Formula  Space group  Theory  Remark  Result
Ag1 In1 Te4 Zn2  I4̄2m  r2SCAN+rVV10  -  net magnetic moment 0.00 μB/formula unit
F23 I1 P8 Pt2  Cm  HSE06+D3  -  total magnetic moment per formula unit 0.00 μB
Bi1 Lu1 Te3  R3m  r2SCAN+rVV10  -  magnetic moment 0.00 μB/formula unit
NiFe  Fmmm  LAK  another spin order may be lower  total spin moment per formula unit 3.53 μB
CrMoAu10  C2/m  HISS  another spin order may be lower  total spin moment per formula unit 8.50 μB
Mn5 Pb1  Cmmm  WC  another spin order may be lower  magnetic moment 3.15 μB per formula unit
NiPd2Pt2  I4/mmm  DFT-r2SCAN  -  total magnetic moment 2.28 μB/formula unit
Cl6 Cr1 Cs2 Na1  Fm3̄m  r2SCAN+U  -  total magnetic moment per formula unit 0.00 μB
MnB4  Immm  DFT (LDA)  -  magnetic moment per formula unit 0.47 μB
Ag6 F18 Mn2 Ti1  P3̄m1  PBE+U  another spin order may be lower  magnetic moment 5.99 μB/formula unit
Mo8 O32 V1 Zr7  C2  r2SCAN+U  -  net magnetic moment 17.00 μB/formula unit
α-Al2O3  R-3c  r2SCAN+U  -  M_tot 0.00 μB per formula unit